First-principles data

We ran DFT (PBEsol) on MgLuIn3Ga3 (P-4m2) and found that its unit-cell volume (Z = 1) is 165.5 Å³. We ran SevenNet-0 (machine-learned potential) on VSn2PtS7Te (Cm) and found that its unit-cell volume is 561.4 Å³ and its number of formula units Z is 2. When Mg2Hg5Te7 (R3m) is calculated with r2SCAN meta-GGA, the unit-cell volume (hexagonal axes, 42 atoms) is 1471 Å³. We ran DFT (PBE) on zinc-blende AlP (F-43m) and found that its unit-cell volume is 167.4 Å³, its number of atoms in the cell is 8 and its volume per atom is 20.93 Å³. When TiNbMoSi6 (P2) is calculated with r2SCAN meta-GGA, the unit-cell volume is 125.4 Å³, the number of formula units Z is 1 and the volume per atom is 13.93 Å³. We ran r2SCAN+rVV10 on Ti4CO2 (R-3m) and found that its unit-cell volume (hexagonal axes, Z = 3) is 228.1 Å³. We ran r2SCAN+D3(BJ) on Hf3Se5Te (P3m1) and found that its unit-cell volume is 234.9 Å³ and its number of atoms in the cell is 9. When NbIrAgPt (Pmmm) is calculated with MACE-MPA-0 (machine-learned potential), the unit-cell volume is 63.83 Å³ and the number of formula units Z is 1. We ran r2SCAN meta-GGA on LiZn2InO4 (Pc) and found that its unit-cell volume (16 atoms) is 196.3 Å³ and its volume per atom is 12.27 Å³. When rock-salt SnSe (Fm-3m) is calculated with MS2, the unit-cell volume is 212.9 Å³ and the number of formula units Z is 4. When Ti2CuHg (P4/mmm) is calculated with r2SCAN meta-GGA, the unit-cell volume (Z = 1) is 64.40 Å³ and the volume per atom is 16.10 Å³. We ran r2SCAN meta-GGA on Li2PuSbS4 (P2/m) and found that its unit-cell volume is 168.3 Å³ and its number of atoms in the cell is 8.